MgMoIr2 (P4/mmm, tetragonal), Ru_{Ir} center, substitution level 1/16 | mBEEF (remark: doubtful: it includes the strain energy of another functional's geometry) | energy of substitution 0.76 eV
RuCo2PtAl4 (C2/m, monoclinic), Ni_{Co} center, substitution level 1/8 | HSE06 | energy of substitution -0.45 eV